When TiMoCo₆ in P4/mmm, #123 (in the TiMoRu₆ lattice) is calculated with vdW-DF-cx (remark: doubtful), the mean density of states in a window of roughly ±0.2 eV centred on EF is 1.106 states/eV per atom, the spin polarisation in the vicinity of the Fermi level is -82.99 % and the maximum local spin moment is 1.021 Bohr magnetons.

We ran HSE on EuZr(BO3)2 in R-3 and found that its theoretical minimum vertical gap between the valence and conduction bands is 2.66 eV.

We ran r²SCAN+rVV10 on amorphous 49.6Al₂O₃-24.8TiO₂-20.2HfO₂-5.4La₂O₃ (mol%) (remark: a learned potential made the glass) and found that its mass density is 4.656 g/cm^3, its E is 146.735 GPa, its mean cationic coordination number ⟨CN⟩ is 5.281, its average nearest-neighbor bond length is 1.963 angstrom and its energy of formation from the elements is -3.353 eV/atom.

We ran r²SCAN on an Ag-for-Pd substitution (Ag_Pd) (site 1 of 3) in Pd₂Au₃Cu in C2/m, #12 (1 in every 12 substituted) and found that its unit-cell parameter a is 4.091 angstrom, its b-axis lattice constant is 12.33 angstrom, its cell length c is 7.481 angstrom, its mean dopant–neighbour distance over the 12 closest atoms is 2.868 angstrom and its volume change per atom is 0.417 %.

We ran PET-MAD-S 1.6 (machine-learned potential) on BaCu₃In in I4mm, #107 (in the BaAg₃In lattice) and found that its lowest zone-center optical phonon frequency (negative if imaginary) is -45.01 1/cm.

When RaLa2H8 in Immm is calculated with r²SCAN, the theoretical min. direct gap (incl. SOC) is 2.57 eV.

When In₂Te₃ in Cc, #9 is calculated with HSE, the theoretical bandgap is 1.21 eV. In experiments on In2Te3 (α, F-43m), the band gap is 1.1 eV (298 K).

We ran PET-OMat-S (machine-learned potential) on PtCuGa₂ in I4̄m2, #119 and found that its B0 is 129 GPa.